Computed values

Au2LiZn4 in No. 166 / PBEsol / unit cell volume (hexagonal axes): 331.5 Å³ / number of atoms in the cell: 21
Hf3Ti5N4 in No. 38 / PBEsol / unit cell volume: 316.3 Å³ / number of formula units Z: 2
PbSnMgSe3 in No. 107 / r2SCAN / unit cell volume (12 atoms): 317.8 Å³
In2Te5 (diindium pentatelluride) in No. 12 / PET-MAD-S 1.6+D3(BJ) (machine-learned potential) / volume of the conventional unit cell (14 atoms): 477.0 Å³
Mg3Cd2HgTe6 in No. 156 / LDA / cell volume V: 401.0 Å³ / number of atoms in the cell: 12 / volume per atom: 33.41 Å³
ordered PbGe2.5Si2.5 in No. 156 / MACE-MPA-0 (machine-learned potential) / conventional cell volume: 294.7 Å³ / number of atoms in the cell: 12
L21 HfPd2In / HSE06 / unit cell volume: 281.6 Å³ / number of formula units Z: 4
Nb6RuPd in No. 200 / r2SCAN / volume of the conventional unit cell: 137.3 Å³ / number of atoms in the cell: 8
Hg3SbAsS3 in P3 / r2SCAN+rVV10 / conventional cell volume (Z = 1): 208.0 Å³
Mg3InN3 in P63/mmc / r2SCAN / conventional cell volume: 174.4 Å³ / number of formula units Z: 2
Fe5Ga2Si in No. 139 / r2SCAN / unit cell volume (Z = 2): 195.7 Å³ / volume per atom: 12.23 Å³
rock-salt niobium nitride / TPSS (remark: doubtful: the pseudopotential, basis or grid may have caused an error) / volume of the unit cell: 88.51 Å³ / number of formula units Z: 4 / volume per atom: 11.06 Å³
LiFeCr4O8 in F-43m / r2SCAN+U / unit cell volume (56 atoms): 569.5 Å³
ZnInSbTe in No. 31 / r2SCAN / volume of the conventional unit cell (8 atoms): 255.1 Å³
CsGdNiO3 in No. 63 / r2SCAN+U / volume of the conventional unit cell (Z = 4): 442.8 Å³
cubic uranium nitride / HSE06 (remark: doubtful) / conventional cell volume (8 atoms): 113.8 Å³ / volume per atom: 14.23 Å³
Y2GaGe2 in No. 127 / r2SCAN / unit-cell volume: 216.9 Å³ / number of atoms in the cell: 10
Sn2GeSe3 in No. 164 / AM05 / volume of the unit cell (Z = 1): 152.1 Å³
hexagonal zinc selenide / PBE+D3(BJ) / volume of the conventional unit cell: 90.45 Å³ / number of formula units Z: 2
SrHfO3 (strontium hafnate) in No. 63 / LDA / cell volume V (Z = 4): 398.4 Å³ / volume per atom: 19.92 Å³
Ti2V3Fe in No. 166 / PBEsol / unit cell volume (hexagonal axes, 18 atoms): 246.6 Å³ / volume per atom: 13.70 Å³
PbS (lead sulfide) in No. 11 / r2SCAN / unit cell volume: 944.4 Å³ / number of formula units Z: 10
CsTiF5 in No. 71 / r2SCAN / unit cell volume (14 atoms): 240.9 Å³
AlW3Mo4 in No. 3 / PET-MAD-S 1.6 (machine-learned potential) / unit-cell volume: 125.6 Å³ / number of atoms in the cell: 8